Computed values

At the DFT-r2SCAN level, SnHgCu2Se3Te (Cm) shows a volume of the conventional unit cell (Z = 2) of 416.4 Å³ and a volume per atom of 26.02 Å³.

According to DFT (LDA), PtRu (R-3m) has a unit-cell volume (hexagonal axes, 6 atoms) of 83.69 Å³ and a volume per atom of 13.95 Å³.

At the TPSSh level, HfPbK2Te4 (P2/m) shows a cell volume of 283.9 Å³ and a number of atoms in the cell of 8.

At the r²SCAN+rVV10 level, PdRbH2 (P4/mmm) shows a volume of the unit cell (Z = 1) of 60.44 Å³.

At the r²SCAN+U level, GeV2O4 (Fd-3m) shows a unit-cell volume (Z = 8) of 598.6 Å³.

At the CHGNet 0.3.0 (machine-learned potential) level, RuW7 (Im-3m) shows a cell volume V (16 atoms) of 255.7 Å³.

According to r²SCAN+U, CoSrO2F (P21/c) has a cell volume V of 254.8 Å³ and a number of formula units Z of 4.

At the PET-MAD-S 1.6+D3(BJ) (machine-learned potential) level, Zn2Ga2S2Se3 (P-3m1) shows a unit cell volume (Z = 1) of 189.3 Å³ and a volume per atom of 21.03 Å³.

At the PET-OMat-S (machine-learned potential) level, NbTiCr2N4 (Cm) shows a volume of the conventional unit cell (16 atoms) of 153.1 Å³ and a volume per atom of 9.568 Å³.

According to DFT-r2SCAN, CuAgW (I4mm) has a unit cell volume (Z = 2) of 88.40 Å³.

At the DFT-PBEsol level, zinc silicon nitride (ZnSiN2) (P3m1) shows a volume of the unit cell of 41.70 Å³ and a number of formula units Z of 1.

At the r²SCAN+D4 level, chalcopyrite CuAlS2 (I-42d) shows a conventional cell volume of 290.4 Å³ and a number of atoms in the cell of 16.

According to r²SCANh, dimolybdenum trioxide (Mo2O3) (Pbcn) has a cell volume of 212.0 Å³ and a number of atoms in the cell of 20.

According to DFT-r2SCAN, MoWO4 (Cmmm) has a conventional cell volume of 131.6 Å³ and a number of formula units Z of 2.

At the sX-LDA level, body-centered cubic gold shows a unit-cell volume of 34.89 Å³, a number of atoms in the cell of 2 and a volume per atom of 17.44 Å³.

At the DFT-PBEsol level, ZnCu2Zr (Fm-3m) shows a volume of the unit cell (16 atoms) of 229.6 Å³.